First-principles data

Formula & Space group & Theory & Energy relative to the composition-weighted average of Ag2HgSnSe2Te2 and Cu2HgSnSe2Te2 in their Fmm2 forms [meV/atom] \\
\hline
monoclinic CuAgHgSnSe2Te2 & C2 & HSE06 hybrid DFT & 0.048 \\